MnTaS₄ (P2/m) by r²SCAN+rVV10 => Mn-3d N(EF) per eV per Mn atom 0.31, Ta-5d N(EF) per eV per Ta atom 0.62, S-3p N(EF) per eV per S atom 0.17
Cs₃MnO₄ (Imm2) by r²SCAN+U => E_hull 32 meV atom⁻¹, mass density 4.58 g/cm³
NbGe₂–c-BN(001) interface by r²SCAN with HSE06 band edges (remark: this method failed its lab check) => n-type Schottky barrier 2.76 eV, p-type Schottky barrier 3.02 eV
AgPdPtO4 (Imma) by DFT (r2SCAN) => O 2p PDOS per atom integrated over occupied states 4.9, VBM-referenced center of mass of the occupied O 2p partial DOS -4.48 eV
wurtz-stannite Cu₂CdSiSe₄, Si vacancy defect by hybrid DFT (HSE06) => charge-state transition level (+2/+1) referenced to the VBM 0.38 eV, charge-state transition level (+2/+1) under the CBM 1.19 eV, charge-state transition level (+1/-1) referenced to the VBM 0.59 eV, charge-state transition level (+1/-1) under the CBM 0.98 eV
HoAsS (Pnma), at 300 K by DFT (r2SCAN) => median heat-carrier MFP 24 nm, median speed of heat-carrying phonons 2.2 km/s, κ-weighted median phonon relaxation time 12 ps
Li2CuPtO4 (P2/m) by r²SCAN+U => avg. Bader charge (Li) 0.91 e, avg. Bader charge (Cu) 1.14 e, avg. Bader charge (Pt) 1.55 e, avg. Bader charge (O) -1.13 e
Ba₂IrRhBi₂F₂ (P4̄m2) by hybrid DFT (HSE06) => average DOS within approximately ±0.2 eV of the Fermi level 0.332 states/eV per atom
BaBiAsO₆ (P312) by r²SCAN+D3(BJ)-ATM => cell volume per atom 15 Å3/atom
AgZnSn (P6₃mc) by DFT (PBEsol) => cell volume per atom 22 Å3/atom
Hf₄Ru₇Si₆ (Im3̄m) by DFT (r2SCAN) => CIELAB lightness L* 80, CIELAB red-green coordinate a* -6, color parameter b* 1, C*ab 6
P (P-3m1), sheet, 1 layer by DFT (LDA) => cleaving energy 0.3 J m⁻²
SiO2 (P6222) by r²SCAN shifted to the HSE06 gap => RI (long-wavelength limit) 1.49, ε∞ 2.21, RI at 589 nm 1.50, zero-frequency electronic birefringence Δn(0) 0.000, Δn(589 nm) 0.000, Abbe number (νd) 91; vs lab value: refractive index 1.535 (high-temperature quartz, at 589 nm, mean index), size of the birefringence 0.0076 (high quartz (α-quartz in the source's naming), high-temperature phase, stable above 575 C); SiO2 (α-quartz, P3121): electronic permittivity 2.4
YMgIn (P6₃/mmc) by DFT (r2SCAN) => Vzz(In) -5.85 ×10²¹ V/m², EFG asymmetry parameter η at the In site 0.00, absolute value of eQV_zz/h at the indium nucleus 109 MHz, highest nuclear quadrupole resonance frequency of indium 18.2 MHz
Sr₂InRh₃O₈ (R3m) by DFT (r2SCAN) => E_hull 92 meV atom⁻¹, energy of cohesion 4.89 eV/atom, mass density 6.07 g/cm³
GdRu₂B₂ (Fddd) by DFT (r2SCAN) (remark: metallic, and in good metals electrons carry most of the heat) => PBEsol Wiedemann-Franz electronic thermal conductivity κel at room temperature 14 W/mK, Pugh's ratio B/G 3.20, longitudinal sound velocity 5.52 km/s, speed of sound (transverse waves) 2.59 km/s, average speed of sound 2.92 km/s, Debye temp. 357 K, κ_min 1.0 W/mK
Zn4GeSe5 (I4) by hybrid DFT (HSE06) => lowest zone-center optical phonon frequency (negative if imaginary) 45.84 1/cm
Ca₂AlRhO₅ (Cmc2₁) by DFT (r2SCAN) => largest linear electro-optic coefficient 1.71 pm/V, largest EO figure of merit n³r 13.8 pm/V, max. EO figure of merit n³r/εr (εr parallel to the field) 1.11 pm/V
BaZn₃Sn₄O₁₂ (Im3̄), Sb at the Sn position, in the growth environment that most promotes this defect by r²SCAN with HSE06 band edges (remark: further charges may be stable) => defect formation energy at the valence band maximum (q = +1) -2.80 eV
BaMg₅As₄ (P3̄m1) by DFT (r2SCAN) => phonon cutoff frequency 334 1/cm, maximum longitudinal phonon frequency at the Gamma point 303 1/cm, first moment of the normalized phonon density of states 174 1/cm, Debye temperature θD from the average phonon frequency 335 K, largest frequency gap in the phonon band structure 0 1/cm, vibrational zero-point energy 32.4 meV atom⁻¹
stibivanite (VSb2O5) (C2/c), at 300 K by r²SCAN+U => median heat-carrier MFP 15 nm, median speed of heat-carrying phonons 2.1 km/s, κ-weighted median phonon relaxation time 7.6 ps
CrBiS₄, 2D slab by rev-vdW-DF2 => work function φ 6.4 eV
SrCuVO4(OH) (P212121) by r²SCAN+U => E_hull 0.0 meV atom⁻¹, mass density 4.39 g/cm³
DyMoO4Cl (C2/m), interstitial H, in the growth that favours it most by r²SCAN with HSE06 band edges => formation energy (EF = Eg/2) 0.68 eV
Ti₃TaMo (C2/m) by DFT (r2SCAN) => Vzz(Ta) 8.78 ×10²¹ V/m², EFG asymmetry parameter η at the Ta site 0.16, absolute value of eQV_zz/h at the tantalum nucleus 673 MHz, highest nuclear quadrupole resonance frequency of tantalum 144 MHz, Vzz(Mo) 6.03 ×10²¹ V/m², EFG asymmetry parameter η at the Mo site 0.06
RbGaGeBr₆ (P312) by PET-OMat-S (machine-learned potential) => lowest zone-center optical phonon frequency (negative if imaginary) 10.44 1/cm
YAlSn (Cmcm) by DFT (r2SCAN) => avg. Bader charge (Y) 1.54 e, avg. Bader charge (Al) 0.19 e, avg. Bader charge (Sn) -1.73 e
C₁₄H₈F₆N₂ (P2₁/c) by r²SCAN + spin-orbit coupling => VB spin splitting 0.00 meV, spin-splitting coefficient αVB 0.00 eV Å, conduction-electron spin splitting 0.00 meV, spin-splitting parameter α of the conduction band 0.00 eV Å
perovskite CaZrS3 (Pnma), at 600 K by DFT (r2SCAN) => κph 1.2 W/mK, κL (isotopically pure) 1.2 W/mK, lattice thermal conductivity of a polycrystal with 100 nm grains 1.1 W/mK, thermal diffusivity due to phonons 0.68 mm²/s, ρc_v 1.82 MJ/(m³ K), Cv-weighted anharmonic phonon linewidth as % of frequency 7.4
Bi₃AlS₆ (Cmc2₁) by r²SCAN+rVV10 => E_f -0.6 eV/atom
HfNb₃ (Cmcm) by DFT (r2SCAN) => Hf 5d PDOS per atom integrated over occupied states 2.9, occupied Hf 5d band centre relative to EF -1.62 eV, Nb 4d PDOS per atom integrated over occupied states 4.3, occupied Nb 4d band centre relative to EF -1.63 eV
V2Ru4CuGe (P4/mmm) by DFT (r2SCAN) => rigidity modulus 115 GPa, modulus of elasticity 301 GPa